Calculated properties

Nb2N (space group P42/mnm) was studied in hybrid DFT (HSE06), where its unit cell volume equals 80.66 Å³ and its number of formula units Z equals 2. AgYbGe (space group P6̄2m) was studied in optB88-vdW, where its unit cell volume (Z = 3) equals 188.1 Å³ and its volume per atom equals 20.90 Å³. Within DFT (r2SCAN), Sr₄GeN₄ (space group P2₁/c) is found to have a unit cell volume of 658.4 Å³, a number of atoms in the cell of 36 and a volume per atom of 18.29 Å³. Within DFT (r2SCAN), As₄Se₄ (space group P2₁/c) is found to have a unit cell volume (32 atoms) of 937.9 Å³.